Formula; Symmetry; Theory; Absorption of a small sphere in water (400 to 700 nm) [μm²/μm³]; Absorption of a small sphere in water (700 to 1350 nm) [μm²/μm³]
Mo2NbTi6; No. 164; r2SCAN meta-GGA; 14; 4.2
NbMo2; Fmmm; r2SCAN meta-GGA; 10; 3.6
AlAu3Sr2; No. 25; r2SCAN meta-GGA; 30; 8.9
Ir4Y2GeSi3; No. 115; r2SCAN meta-GGA; 17; 6.2